K2NiF4-type SrLaCoO4 (I4mm, no. 107), calculated at 300 K | r2SCAN+U | size of cubic forces relative to harmonic forces in per cent for classical thermal motion 14 | Γ_4ph as a percentage of Γ_total for heat-carrying phonons 6 | coherence contribution to lattice thermal conductivity in percent 4